Simulation summary

Ba3Sn2S7 in P2_1/c by r2SCAN+rVV10 shifted to the HSE06 gap => refractive index at 589 nm (at 7° from c) 2.33, refractive index at 589 nm (along b) 2.34, refractive index at 589 nm (nearly perpendicular to the bc plane) 2.38
Y5MgAl4 in P4/mmm by r²SCAN => colour CIELAB (L*) 82, colour CIELAB (a*) 0.00, colour CIELAB (b*) 1, colour CIELAB (C*) 2
ZrVAs in I4/mmm by r2SCAN+SOC => magnetic anisotropy constant 0.25 MJ/m³, magnetic anisotropy energy 0.078 meV per magnetic atom
Ga2SnI8 in C2/m by r2SCAN+rVV10 => energy above hull 17 meV/atom, cohesive energy 2.45 eV/atom, density 4.42 g/cm³, formation energy with spin-orbit coupling -0.514 eV/atom
Cu2Al2SeSTe2 in C2 by r²SCAN => volume 23.5 Å³/atom
TaNbFe in Imma by PBEsol => density 11.98 g/cm³, mean distance to the nearest neighbour 2.587 Å, lattice constant a 5.177 Å, lattice constant b 5.256 Å, lattice constant c 6.719 Å, mean distance from the Fe site to its 12 nearest neighbours 2.747 Å
Pd5Al in Pnma by PBEsol => resistivity rise at 300 K 0.36 % per K, resistivity at 77 K 1.5 μΩ cm, resistivity of 8nm wire along best of three axes at 300 K 19 μΩ cm, current weighted mean free path at 300 K 15 nm, Drude lifetime at 300 K 26 fs, electronic thermal conductivity by Wiedemann Franz at 300 K 79 W/(m K)
PbHgSe2 in P3m1 by revTPSS => calculated smallest direct gap 0.626 eV
B1 YN, on the r2SCAN structure by G0W0 and the Wannier-Mott model, for the lowest exciton, which may be dark or indirect (remark: estimated for the indirect exciton, with the direct one at 1.55 eV, and with the binding by the Wannier–Mott model) => calculated optical gap 1.10 eV; vs experiment: band gap = 1.5 eV
Ruddlesden–Popper Ba3Sn2O7, N atom occupying an O lattice site (N(O)), site 8g at 0 0.5 0.1 by r2SCAN with HSE06 band edges => unpaired electrons (charge +1) 2, unpaired electrons (charge 0) 1, unpaired electrons (charge -1) 0.00
KNa2AcI6 in R3 by r2SCAN+rVV10 => cohesive energy 3.19 eV/atom, density 4.14 g/cm³, formation energy with spin-orbit coupling -1.597 eV/atom
MnFe3Al4(110) in I4/mmm by r²SCAN (remark: on the FeAl side of (110), O next to Al and Fe, H to Fe) => energy of H2O's fragments side by side in r2SCAN -1.34 eV
gadolinite-(Y) (Y2Be2FeSi2O10) by HSE06 => electronic permittivity 3.30, refractive index 1.82, birefringence 0.038, reflectance below the gap 0.084, electronic polarisability 18.3 Å³ per formula unit
Ag3InAl2Se6 in I-4 by r2SCAN+SOC => valence split off energy 0.19 eV, valence spin splitting 27 meV, valence spin splitting coefficient α 0.30 eV Å, conduction spin splitting 0.00 meV
Cm in Fm-3m by r²SCAN => formation energy with spin-orbit coupling -0.011 eV/atom, states at Fermi level with spin-orbit coupling 1.01 per eV per atom
Sc4Pd2Pt in R-3m by r²SCAN => states at Fermi level with spin-orbit coupling 0.59 per eV per atom
In4AlAs3Sb2 in R3m, Te atom occupying a Sb lattice site (Te(Sb)) (next to 4 In), 1 in 8 by PBEsol (remark: doubtful) => density of states within about 0.4 eV of the Fermi level 0.130 states/eV per atom
BaCaSn in Pnma, Ba(3d) photoemission peak, reference: barium, in space group 229 by r²SCAN => binding energy from the valence band top 780.16 eV, binding energy shift -0.34 eV, initial state part of the shift -0.85 eV, screening part of the shift 0.52 eV
holmium orthoferrite (HoFeO3), (121) surface, O termination above 2 O, O and O by r2SCAN+U (remark: 4f moments left out) => moment within spheres of topmost atoms (Fe) 3.75 μB
Sr2MnSi2O7 melilite by r2SCAN+U => specific heat at 300 K 0.546 J/(g K)
I41/a ZrGeO4(001) on Pnma ScAlO3(100) by r2SCAN+rVV10 => work of separation 1.56 J/m², shortest distance across 1.92 Å, interface dipole 0.140 eV
Mg2GeO4 in Imma, at 4 GPa by r²SCAN => static permittivity 7.8
CmAsO4 in I41/a by r2SCAN shifted to the HSE06 gap => onset of direct absorption at 1 per μm 5.66 eV, calculated onset above band gap 0.12 eV, onset of direct absorption at 10 per μm 5.99 eV, direct absorption at 589 nm 0.00 per μm, efficiency of an ideal solar cell 0.5 μm thick by direct absorption 0.0 %
TlCuPdF5 in Imma by r2SCAN+U => largest spin moment within a sphere 0.81 μB, mean spin splitting in the top 1 eV of filled states 0.006 eV, mean spin splitting in the bottom 1 eV of empty states 0.024 eV, best other order less best altermagnet 0.0 meV per magnetic atom
K3VO(CO3)(O2)2 in Cm, holes by HSE06+SOC (remark: The holes are so heavy that they may hop rather than move in bands, which the calculation assumes) => Seebeck coefficient at 300 K (doping 1e+18 per cm³) 789 μV/K, Seebeck coefficient at 300 K (doping 1e+19 per cm³) 590 μV/K, Seebeck coefficient at 300 K (doping 1e+20 per cm³) 391 μV/K, Seebeck coefficient at 300 K (doping 1e+21 per cm³) 187 μV/K
LaYO3(001)/Mo(110) interface by r2SCAN+rVV10 (remark: an idealized interface; this method failed its lab check) => inverse interface capacitance with frozen ions -0.8 m²/F, added equivalent oxide thickness with frozen ions -0.3 Å
Ag2NiSn in P4/mmm, on the lattice of Cu2NiSn by r²SCAN => net moment 0.00 μB/atom
Fe2Pt5Ni3 in P4/mmm, (101) surface, 10.6 Å film by r²SCAN => net moment 1.13 μB/atom
FeSb3O6 in Pc by r2SCAN+U+rVV10 => net moment 0.00 μB/atom
Pt6CdAg3 in Pm, +0.75% biaxial strain in the (010) plane by PBEsol => lowest optical phonon at the zone centre (negative if imaginary) 35.12 cm⁻¹
LiGdSi2N4 in Pc by r²SCAN => shear modulus 70 GPa, Young's modulus 181 GPa
K4Mn3F12 in I4_1/amd by HSE06 => sizes of the largest moments within atomic spheres (Mn) 4.20 μB